DFT results

We ran r2SCAN+rVV10 with HSE06 band edges on the orthorhombic AlInN2(010) [wurtzite (10-10)]/monoclinic InTaO4(010) heterojunction and found that its valence offset (film less substrate) is 2.21 eV and its conduction offset (film less substrate) is -0.631 eV.
We ran HSE06 hybrid DFT on the cubic GaSb(110)/cubic InAs(110) heterojunction and found that its valence offset (film less substrate) is 0.61 eV. Experiment gives the interface of GaSb with InAs a valence band offset of 0.51 eV (GaSb's edge is the higher, 300 K, from measured broken-gap overlap plus InAs gap).